Computed values

Sn2MgO5 (Cc) | r2SCAN | unit cell volume 380.5 Å³ | number of atoms in the cell 32
Sc15PtGe8Se32 (C2/m) | r2SCANh | cell volume V 2859 Å³ | number of atoms in the cell 112